First-principles data

compound & space group & functional & result \\
\hline
tetragonal ordered AuIn1.5Ga0.5 & P-4m2 & r²SCAN & imaginary part of the interband dielectric function at 3 eV 8.0; imaginary part of the interband dielectric function at 5 eV 3.6 \\
monoclinic Rh2CuTe4 & C2/m & r2SCAN+rVV10 & volume per atom 22.0 Å3/atom \\
monoclinic C18H18O2S2 & P21/c & r2SCAN+rVV10 shifted to the HSE06 gap & refractive index along the a axis at 589 nm 1.83; n (E ∥ b, λ = 589 nm) 1.83; refractive index along c* at a wavelength of 589 nm 1.95 \\
trigonal Th3SiBi2 & P-3m1 & PBEsol & density 10.27 g cm⁻³; ΔE vs. competing phases 51 meV atom⁻¹; Fermi-level density of states 0.57 per eV per atom \\
triclinic SnC5ONH4SCl & P-1 & r2SCAN+rVV10 & avg. Bader charge (Cl) -0.70 e \\
B-Nb2O5 & C2/c & r²SCAN & average linear CTE at 1000 K 5.1 ppm/K; average linear CTE at 1300 K 5.2 ppm/K \\
hexagonal AlFeTb3S7 & P63 & r²SCAN & compression modulus 68 GPa \\
tetragonal CdGeBi2 & I-42d & LDA & min. optical phonon freq. at Γ (imag. as negative) 15.91 cm-1 \\